DFT results

r2SCAN+U gives monoclinic RbPuO3Cl (P2_1/m, monoclinic) a spontaneous magnetization of 0.18 T.

r2SCAN+U+rVV10 predicts that monoclinic KCaTiBr6 (C2/c, monoclinic) has a spontaneous magnetization of 0.039 T.

r2SCAN predicts that TlPuO3(SeO3) (P1) has a spontaneous magnetization of 0.069 T.

r2SCAN gives hexagonal LaMn2Al3 (P6/mmm, hexagonal) a spontaneous magnetization of 0.73 T and a spin polarization at EF of -18 %.

r2SCAN predicts that cubic VCr (Pm-3m, cubic) has a spontaneous magnetization of 0.33 T and a spin polarization at EF of -66 %.

r2SCAN+U predicts that tetragonal Cd6FeO8 (I4/mmm, tetragonal) has a spontaneous magnetization of 0.23 T.

r2SCAN+U+rVV10 predicts that C10H12Cl6FeO8Ru2 (P21/c) has a spontaneous magnetization of 0.088 T.

r2SCAN gives Ac6BiO12 (R-3) a spontaneous magnetization of 0.034 T and a spin polarization at EF of -99 %.

r2SCAN predicts that hexagonal NbCrSi (P-62m, hexagonal) has a spontaneous magnetization of 0.58 T and a spin polarization at EF of 28 %.

r2SCAN+U predicts that monoclinic KPb2UCl8 (P2/m, monoclinic) has a spontaneous magnetization of 0.087 T.

r2SCAN gives tetragonal WFe2Ni (P4/mmm, tetragonal) a spontaneous magnetization of 0.50 T and a spin polarization at EF of -58 %.

r2SCAN+rVV10 gives monoclinic Rb2RhNp2S6 (C2/m, monoclinic) a spontaneous magnetization of 0.27 T.